First-principles data

At the r2SCAN with HSE06 band edges level, Ti on Al's site in RbAlSiO4 in Pna21 (in the growth that favours it most) shows a formation energy with Fermi level in mid gap of -0.42 eV.
At the SOGGA11 level, Ba2Zn3TlSn4 in P-4m2 shows a volume of 29.1 Å³/atom.